First-principles data

With SevenNet-l3i5 (machine-learned potential), we obtain for WV$_{2}$ (Fd$\bar{3}$m) a v$_{L}$ (polycrystal) of 4.782 km s⁻¹, a polycrystalline transverse sound velocity of 1.589 km s⁻¹ and a Debye temperature from elastic constants of 221.6 K. Calculations on BaNiSn (P213) with PET-OMat-S (machine-learned potential) yield a v$_{L}$ (polycrystal) of 3.165 km s⁻¹, a polycrystalline transverse sound velocity of 1.472 km s⁻¹ and a Debye temperature from elastic constants of 161.4 K.